DFT results

formula, space group, theory, remark, magnetic moment [μB per formula unit]
Pt2CoNiGa2, P-1, PBEsol, another spin order may be lower, 1.42
VBiO₃, Pnma, LDA+U, another spin order may be lower, 2.0
TiAu₂, I4/mmm, PBEsol, doubtful: it relaxed to a cell whose proportions differ from the given one's by over 8%, 0.30
Cs₄Pr₂Se₃S₄, P2, r2SCAN, 4f moments left out, 0.00